DFT results

* CdTe(110)/KNdTe$_2$(10$\bar{1}$4) junction: r2SCAN+rVV10 W$_{sep}$ 0.415 J/m2, shortest distance across the interface 2.92 Å, interface dipole Δ 0.786 eV
* Bi$_2$CaO$_6$Sn (R3, #146), holes: r2SCAN with spin–orbit coupling (remark: The holes are so heavy that they may hop rather than move in bands, which the calculation assumes) thermopower S with 1e+18 carriers/cm³ at 900 K 862 uV/K, thermopower S with 1e+19 carriers/cm³ at 900 K 664 uV/K, thermopower S with 1e+20 carriers/cm³ at 900 K 465 uV/K, thermopower S with 1e+21 carriers/cm³ at 900 K 268 uV/K
* FNbO$_4$Zr (P222$_1$, #17), holes: HSE06 with spin–orbit coupling thermopower S with 1e+18 carriers/cm³ at 600 K 737 uV/K, thermopower S with 1e+19 carriers/cm³ at 600 K 539 uV/K, thermopower S with 1e+20 carriers/cm³ at 600 K 344 uV/K, thermopower S with 1e+21 carriers/cm³ at 600 K 168 uV/K
* Ga$_{12}$La$_2$Pt$_7$ (P$\bar{6}$, #174): r²SCAN shear modulus G 41.3 GPa, tensile modulus 112 GPa, Poisson ratio 0.35, calculated density 11.3 g/cc, bulk modulus of elasticity 125 GPa, A$_U$ 0.10
* GdGeSc (I4/mmm, #139): r²SCAN Gd-site V$_{zz}$ -4.56 ×10²¹ V/m², EFG asymmetry parameter η at the Gd site 0.00, magnitude of the Gd quadrupole coupling constant 140 MHz, highest Gd NQR frequency 70.0 MHz, Sc-site V$_{zz}$ -1.54 ×10²¹ V/m², EFG asymmetry parameter η at the Sc site 0.87
* Bi$_9$CaLa$_2$ (P4/mmm, #123): r2SCAN+rVV10 hyperbolic window width 0.00 eV, interband ε$_2$ averaged over 800–2500 nm 43
* Hg$_2$P$_2$Se$_6$ (C2/c, #15): r2SCAN+rVV10 average net Bader charge per Hg atom 0.45 e, average net Bader charge per P atom 0.41 e, average net Bader charge per Se atom -0.29 e
* H$_2$SSr$_2$ (I4/mmm, #139): r²SCAN softest optical mode frequency at q = 0 (negative if unstable) 95.88 1/cm, relative permittivity ε$_r$ (electronic contribution, averaged over directions) 4.265, orientationally averaged refractive index in the long-wavelength limit 2.065, double refraction (n$_e$ − n$_o$) 0.018